r2SCAN+U run on RbCoCr₂O₈ (P-1) finished: electron density of states mass = 7.6 m_e, effective density of conduction states at 300 K = 5.2e+20 per cm³, distance to the next conduction band = 0.32 eV, hole mass = 4.9 m_e, hole density of states mass = 12 m_e, effective density of valence states at 300 K = 1e+21 per cm³
r2SCAN run on Ag₂TeO₃ (P2₁/c) finished: electron density of states mass = 1.2 m_e, effective density of conduction states at 300 K = 3.3e+19 per cm³, distance to the next conduction band = 0.48 eV, hole mass = 3.0 m_e, hole density of states mass = 2.6 m_e, effective density of valence states at 300 K = 1.1e+20 per cm³